Calculated properties

Au(111) deposited on baddeleyite-structured ZrO$_2$(111) was studied in r2SCAN+rVV10 (remark: this method failed a lab check: a work of adhesion's change between two substrates), where its work of separation equals 0.66 J/m², its work of adhesion (at most twice the metal's surface energy) equals 0.66 J/m² and its contact angle equals 117 degrees.
Within r2SCAN+rVV10, the Pm$\bar{3}$m NiAl(110)/I4/m Hf$_5$Te$_4$(110) interface is found to have a work of separation of 1.38 J/m², a shortest distance across of 2.67 Å and a contact potential of 1.39 eV.